Calculated properties

ZnCa3 (Pnma) by PBEsol => volume of the unit cell (16 atoms) 525.0 Å³
Zn7Au3Rh (Cmcm) by r²SCAN => unit cell volume 675.0 Å³, number of atoms in the cell 44
Zr2CaSrO6 (I-42m) by MACE-MPA-0 (machine-learned potential) => unit cell volume 280.4 Å³, number of atoms in the cell 20
LuScCu2O2Se2 (P4mm) by SevenNet-0+D3(BJ) (machine-learned potential) => volume of the conventional unit cell (8 atoms) 117.8 Å³, volume per atom 14.73 Å³
Ti2HfBaO7 (Imma) by PBEsol => unit-cell volume 533.8 Å³, number of atoms in the cell 44, volume per atom 12.13 Å³
InAg2Hf (Fm-3m) by PET-OMAD-S (machine-learned potential) => unit cell volume 297.0 Å³, number of formula units Z 4, volume per atom 18.56 Å³
Al4GaPN4 (P1) by PBEsol => unit-cell volume (10 atoms) 121.6 Å³, volume per atom 12.16 Å³
Sn5Hf3B4N4 (Cm) by PBEsol => volume of the conventional unit cell 500.2 Å³, number of formula units Z 2, volume per atom 15.63 Å³
Al2MgSe4 (I-42m) by PET-OMAD-S (machine-learned potential) => volume of the conventional unit cell (14 atoms) 344.8 Å³
BrI (Cmcm) by r²SCAN+D3(BJ) => unit cell volume 298.0 Å³, number of atoms in the cell 8
Ba3CaW2O6F8 (P1) by PET-OMAD-S (machine-learned potential) => unit cell volume 297.3 Å³, number of atoms in the cell 20, volume per atom 14.87 Å³
PbAgDy (P6_3mc) by PBEsol => cell volume 146.3 Å³, number of formula units Z 2, volume per atom 24.38 Å³